PET-OMAD-S (machine-learned potential) run on tetragonal Rh₃Pt₃Au₂Zn₄ [I4/mmm] finished: conventional cell volume = 340.4 Å³, number of formula units Z = 2, volume per atom = 14.18 Å³
DFT-PBE run on trigonal Ga₂CO [P3m1] finished: conventional cell volume = 51.19 Å³, number of formula units Z = 1, volume per atom = 12.80 Å³
DFT (r2SCAN) run on cubic MgPt₂Ga [Fm3̄m] finished: unit cell volume (16 atoms) = 239.6 Å³, volume per atom = 14.97 Å³
DFT (r2SCAN) run on orthorhombic Ca₂IrO₅ [Pnma] finished: cell volume V (Z = 4) = 400.6 Å³
SevenNet-l3i5 (machine-learned potential) run on rhombohedral Mg₂CaHgO₄ [R3m] finished: volume of the unit cell (hexagonal axes) = 289.2 Å³, number of atoms in the cell = 24, volume per atom = 12.05 Å³
DFT (r2SCAN) run on hexagonal HfZrBiP [P6₃mc] finished: unit cell volume (Z = 2) = 173.0 Å³, volume per atom = 21.63 Å³
DFT-PBEsol run on rhombohedral In₄GaP₃Sb₂ [R3m] finished: volume of the unit cell (hexagonal axes) = 835.2 Å³, number of formula units Z = 3
PET-OMat-S (machine-learned potential) run on Ni2CuAl2 [R3m] finished: unit cell volume (hexagonal axes) = 187.1 Å³, number of formula units Z = 3
DFT-PBEsol run on BaAu2 [P6/mmm] finished: unit-cell volume (3 atoms) = 80.77 Å³
DFT (LDA) run on tetragonal InZr₆Al [P4/mmm] finished: unit-cell volume = 162.8 Å³, number of formula units Z = 1
DFT-PBE run on La2PN [P4/mmm] finished: volume of the conventional unit cell (Z = 1) = 94.14 Å³
DFT-PBE run on Gd6PtAu2 [P-62m] finished: unit cell volume = 242.8 Å³, number of atoms in the cell = 9
DFT (r2SCAN) run on Si2P2Se [Cc] finished: cell volume = 419.6 Å³, number of atoms in the cell = 20, volume per atom = 20.98 Å³
DFT (r2SCAN) run on orthorhombic TaVCoB₅ [Cmcm] finished: cell volume V (Z = 4) = 265.6 Å³
DFT-PBE run on rhombohedral CuVO₃ [R32] finished: conventional cell volume (hexagonal axes) = 2307 Å³, number of atoms in the cell = 45
HSE12s run on trigonal BaRhSiO₆ [P312] finished: unit cell volume = 120.6 Å³, number of formula units Z = 1